Simulation summary

Task: estimate the r2SCAN+U+rVV10 result for Mo9O23F8 (space group P1, no. 1).
Answer: volume 14 Å³/atom

Q: What does DFT-HSE06 give for K6InTe4Cl (space group P63mc, no. 186)?
A: The electronic permittivity is 3.92, the refractive index is 1.98, the birefringence is 0.019, the reflectance below the gap is 0.108 and the electronic polarisability is 51.5 Å³ per formula unit.

Q: What does DFT-r2SCAN give for ReOs3 (space group P63/mmc)?
A: The plasma frequency is 5.75 eV, the rms Fermi velocity is 5.97 ×10⁵ m/s, the resistivity times mean free path is 9.59 ×10⁻¹⁶ Ω m², the lowest plasma frequency is 4.47 eV, the highest plasma frequency is 7.69 eV and the resistivity times mean free path along best axis is 5.60 ×10⁻¹⁶ Ω m².

Q: What does r2SCAN+rVV10 give for Tl4Ce3MnSe8 (space group R-3m, no. 166)?
A: The nearest neighbours (Mn–Se) is 2.81 Å, the nearest neighbours (Ce–Se) is 2.92 Å and the nearest neighbours (Tl–Se) is 3.26 Å.

Task: estimate the r2SCAN+rVV10 result for Na2LuS2 (space group P-3m1, no. 164).
Answer: bulk modulus 29 GPa

Task: estimate the DFT-r2SCAN result for TaAs2 (tantalum diarsenide) (space group C2/m, no. 12).
Answer: rms displacement at 298 K (Ta, a) 0.052 Å, rms displacement at 298 K (Ta, b) 0.053 Å, rms displacement at 298 K (Ta, c) 0.052 Å, rms displacement at 298 K (As, a) 0.060 Å, rms displacement at 298 K (As, b) 0.066 Å and rms displacement at 298 K (As, c) 0.061 Å

Task: estimate the r2SCAN+SOC result for La2NiN3 (space group Immm, no. 71).
Answer: magnetic anisotropy constant 0.092 MJ/m³, magnetic anisotropy energy 0.051 meV per magnetic atom and spin magnetisation 0.13 T

Q: What does DFT-r2SCAN give for YIr6Ge3Si (space group P-6m2, no. 187)?
A: The calculated band gap with spin-orbit coupling is 0.00 eV.